Computed values

Calculations on Ge vacancy in BaRh2Ge4S6 (space group Pbca) (site 8c at 0.08 0.62 0.92, in the growth that favours it most) with r2SCAN with HSE06 band edges (remark: further charges may be stable) yield a formation energy in the +2 charge state with the Fermi level at the valence band maximum of 1.60 eV, a formation energy in the +1 charge state with the Fermi level at the valence band maximum of 1.54 eV, a formation energy in the 0 charge state with the Fermi level at the valence band maximum of 1.46 eV, a formation energy in the -1 charge state with the Fermi level at the valence band maximum of 3.12 eV and a formation energy in the -2 charge state with the Fermi level at the valence band maximum of 4.19 eV.
Calculations on a La(Sr) center in Ba3 N2 Sb2 Sr3 (space group P63/mmc, hexagonal) (growth conditions most conducive to defect formation) with r2SCAN+rVV10 with HSE06 band edges (remark: further charges may be stable) yield a defect formation energy at mid-gap of 0.02 eV.